[DFT-PBEsol] Co2Ti2Y (I4/mmm) (remark: without LO-TO splitting): highest zone-center phonon = 291 cm-1